Computed values

When Sc3NiSi3 (C2/m) is calculated with ab initio molecular dynamics (r2SCAN, at a learned potential's melting point), the enthalpy of fusion from ab initio molecular dynamics is 245.7 kJ/mol, the volume change on melting is 8.1 %, the volume of the solid at the calculated melting point from ab initio molecular dynamics is 17.88 Å3/atom, the melt density from ab initio molecular dynamics at the calculated melting temperature is 3.41 g/cm³, the AIMD mean atomic diffusivity in the liquid at the calculated T_m is 2.5 10⁻⁵ cm²/s and the electronic DOS at E_F of the melt from ab initio molecular dynamics at the calculated melting temperature is 0.65 per eV and atom. When HfZnAl2 (P4/mmm) is calculated with r2SCAN, the E_hull is 0.0 meV atom⁻¹, the cohesive energy is 4.18 eV per atom, the density of states at the Fermi level is 0.24 per eV per atom, the unenhanced Sommerfeld coefficient γ is 2.24 mJ/(mol K²), the calculated density is 7.56 g/cm³ and the heat of formation with spin-orbit effects included is -0.423 eV per atom. When LaCo2P2 (P4/nmm) is calculated with PBEsol+DMFT, the Sommerfeld coefficient γ is 20.665 mJ/(mol K²). In experiments on LaCo2P2 (I4/mmm), the Sommerfeld coefficient is 19 mJ/(mol K²) (single crystal, C/T vs T^2 plot). We ran r2SCAN on amorphous Fe45Co35B15Zr5 (remark: a learned potential made the glass) and found that its vibrational entropy at 300 K is 3.21 k_B per atom and its zero-point energy per atom is 44.9 meV atom⁻¹. We ran r2SCAN+rVV10 on amorphous B2O3/MgO-doped SiO2 (12.4 mol% B2O3 and 11.2 mol% MgO) (remark: a learned potential made the glass; the cells have voids) and found that its vibrational entropy at 300 K is 1.72 k_B per atom and its zero-point energy per atom is 107 meV atom⁻¹. We ran r2SCAN on SrPb2O2Se (P21/m) and found that its isochoric molar heat capacity at 50 K is 60.6 J/(mol K), its isochoric molar heat capacity at 100 K is 93.6 J/(mol K), its isochoric molar heat capacity at 200 K is 123.6 J/(mol K), its isochoric molar heat capacity at 298 K is 135.6 J/(mol K), its isochoric molar heat capacity at 600 K is 145.8 J/(mol K) and its isochoric molar heat capacity at 1000 K is 148.2 J/(mol K). When Ta2Ni (I4/mmm) is calculated with PBEsol+DMFT, the Sommerfeld coefficient γ is 7.566 mJ/(mol K²). We ran r2SCAN, harmonic, at constant volume on TiMnPt2 (I4/mmm) and found that its r2SCAN harmonic phonon heat capacity at 298 K is 94.4 J/(mol K). When La5Ru2Au2 (Cmce) is calculated with r2SCAN, the E_hull is 30 meV atom⁻¹, the cohesive energy is 4.88 eV per atom, the density of states at the Fermi level is 0.52 per eV per atom, the unenhanced Sommerfeld coefficient γ is 10.98 mJ/(mol K²), the calculated density is 8.89 g/cm³ and the heat of formation with spin-orbit effects included is -0.544 eV per atom. When Ni2ZnAl (Fm-3m) is calculated with r2SCAN, the E_hull is 7 meV atom⁻¹, the cohesive energy is 4.05 eV per atom, the density of states at the Fermi level is 0.50 per eV per atom, the unenhanced Sommerfeld coefficient γ is 4.68 mJ/(mol K²) and the calculated density is 7.47 g/cm³. We ran r2SCAN on Sc6RhAg5 (Cmmm) and found that its E_hull is 12 meV atom⁻¹, its cohesive energy is 4.05 eV per atom, its density of states at the Fermi level is 0.68 per eV per atom, its unenhanced Sommerfeld coefficient γ is 19.2 mJ/(mol K²) and its calculated density is 6.53 g/cm³. We ran r2SCAN on Ba2Rh3Ge (R-3m) and found that its cohesive energy is 4.46 eV per atom, its density of states at the Fermi level is 0.45 per eV per atom, its unenhanced Sommerfeld coefficient γ is 6.36 mJ/(mol K²) and its calculated density is 8.89 g/cm³. When Ca2Ir4Ga3Al (P-4m2) is calculated with r2SCAN, the E_hull is 35 meV atom⁻¹, the cohesive energy is 5.18 eV per atom, the density of states at the Fermi level is 0.33 per eV per atom, the unenhanced Sommerfeld coefficient γ is 7.7 mJ/(mol K²), the calculated density is 9.95 g/cm³ and the heat of formation with spin-orbit effects included is -0.682 eV per atom. We ran r2SCAN on IrPt3Zn4 (P4/mmm) and found that its E_hull is 28 meV atom⁻¹, its cohesive energy is 4.26 eV per atom, its density of states at the Fermi level is 0.30 per eV per atom, its unenhanced Sommerfeld coefficient γ is 5.68 mJ/(mol K²), its calculated density is 15.36 g/cm³ and its heat of formation with spin-orbit effects included is -0.479 eV per atom. When Ba3LaScS6 (R-3c) is calculated with r2SCAN+rVV10, the phonon entropy at 50 K is 43 J/(mol K), the phonon entropy at 100 K is 131 J/(mol K), the phonon entropy at 200 K is 276 J/(mol K), the phonon entropy at 298 K is 376 J/(mol K), the phonon entropy at 600 K is 561 J/(mol K) and the phonon entropy at 1000 K is 700 J/(mol K). When NbRu2 (Fd-3m) is calculated with PBEsol+DMFT, the Sommerfeld coefficient γ is 9.537 mJ/(mol K²). We ran r2SCAN on La3Mg4In4 (Immm) and found that its E_hull is 0.0 meV atom⁻¹, its cohesive energy is 3.09 eV per atom, its density of states at the Fermi level is 0.32 per eV per atom, its unenhanced Sommerfeld coefficient γ is 8.4 mJ/(mol K²) and its calculated density is 5.36 g/cm³. When Ba6SrYb2Al6O18 (R-3m) is calculated with r2SCAN, harmonic, at constant volume, the r2SCAN harmonic phonon heat capacity at 298 K is 644 J/(mol K). When CeHf2N4 (Cmcm) is calculated with r2SCAN, the E_hull is 4 meV atom⁻¹, the cohesive energy is 6.95 eV per atom, the density of states at the Fermi level is 0.013 per eV per atom, the unenhanced Sommerfeld coefficient γ is 0.21 mJ/(mol K²), the calculated density is 10.19 g/cm³ and the heat of formation with spin-orbit effects included is -1.824 eV per atom. When La4ScAg5 (P4/mmm) is calculated with r2SCAN, the E_hull is 28 meV atom⁻¹, the cohesive energy is 3.65 eV per atom, the density of states at the Fermi level is 0.85 per eV per atom, the unenhanced Sommerfeld coefficient γ is 20.1 mJ/(mol K²) and the calculated density is 7.27 g/cm³. When Ta4CoP (P4/mcc) is calculated with r2SCAN, the phonon entropy at 50 K is 16.2 J/(mol K), the phonon entropy at 100 K is 61.2 J/(mol K), the phonon entropy at 200 K is 138.0 J/(mol K), the phonon entropy at 298 K is 191.4 J/(mol K), the phonon entropy at 600 K is 292.2 J/(mol K) and the phonon entropy at 1000 K is 367.8 J/(mol K). When VSn3Se8 (P-3m1) (biaxial ε_∥ = -0.75%, (0001) plane) is calculated with PBEsol+DMFT, the Sommerfeld coefficient γ is 48.96 mJ/(mol K²). We ran r2SCAN on Sc4Ir2Al (R-3m) and found that its E_hull is 48 meV atom⁻¹, its cohesive energy is 5.68 eV per atom, its density of states at the Fermi level is 0.53 per eV per atom, its unenhanced Sommerfeld coefficient γ is 8.75 mJ/(mol K²), its calculated density is 7.30 g/cm³ and its heat of formation with spin-orbit effects included is -0.829 eV per atom. When Os3Sn7 (Im-3m) is calculated with r2SCAN, the E_hull is 52 meV atom⁻¹, the cohesive energy is 4.67 eV per atom, the density of states at the Fermi level is 0.56 per eV per atom, the unenhanced Sommerfeld coefficient γ is 13.2 mJ/(mol K²), the calculated density is 11.1 g/cm³ and the heat of formation with spin-orbit effects included is 0.068 eV per atom. When CoAlSb (F-43m) is calculated with PBEsol+DMFT, the Sommerfeld coefficient γ is 3.960 mJ/(mol K²). We ran PBEsol+DMFT on YReFe4 (F-43m) and found that its Sommerfeld coefficient γ is 103.20 mJ/(mol K²). When a (100) slab of RhCuSe4 (P2/m) (9.6 Å thick film) is calculated with PBEsol+DMFT, the Sommerfeld coefficient γ is 6.888 mJ/(mol K²). We ran r2SCAN on TiNb6Rh2 (C2/m) and found that its E_hull is 43 meV atom⁻¹, its cohesive energy is 6.31 eV per atom, its density of states at the Fermi level is 0.61 per eV per atom, its unenhanced Sommerfeld coefficient γ is 12.96 mJ/(mol K²) and its calculated density is 8.90 g/cm³. We ran PBEsol+DMFT on Heusler TiCo2Sn and found that its Sommerfeld coefficient γ is 24.392 mJ/(mol K²). We ran r2SCAN+rVV10 on amorphous Si0.06B0.77C0.12N0.05 (density 1.938 g/cm³) (remark: a learned potential made the glass) and found that its vibrational entropy at 300 K is 1.055 k_B per atom and its zero-point energy per atom is 116 meV atom⁻¹. We ran r2SCAN on PdNb2O6 (C2/c) and found that its isochoric molar heat capacity at 50 K is 23.4 J/(mol K), its isochoric molar heat capacity at 100 K is 67.5 J/(mol K), its isochoric molar heat capacity at 200 K is 135.0 J/(mol K), its isochoric molar heat capacity at 298 K is 170.1 J/(mol K), its isochoric molar heat capacity at 600 K is 207.0 J/(mol K) and its isochoric molar heat capacity at 1000 K is 217.8 J/(mol K). When Zr2TiNbN (P4/mmm) is calculated with r2SCAN, the E_hull is 77 meV atom⁻¹, the cohesive energy is 6.24 eV per atom, the density of states at the Fermi level is 0.61 per eV per atom, the unenhanced Sommerfeld coefficient γ is 7.15 mJ/(mol K²) and the calculated density is 6.63 g/cm³.